First-principles data

With DFT-LDA, we obtain for rocksalt titanium mononitride a unit cell volume (Z = 4) of 72.61 Å³. Calculations on H2CdTiO4 [Pm] with MACE-MPA-0 (machine-learned potential) yield a unit cell volume of 79.91 Å³, a number of formula units Z of 1 and a volume per atom of 9.989 Å³. Calculations on AlNbO4 (aluminium niobate) [No. 216] with PBEsol+U yield a volume of the unit cell of 568.1 Å³ and a number of atoms in the cell of 24. Calculations on CdBe5S3Te3 [No. 156] with PET-OMAD-S (machine-learned potential) yield a cell volume of 233.7 Å³, a number of formula units Z of 1 and a volume per atom of 19.47 Å³.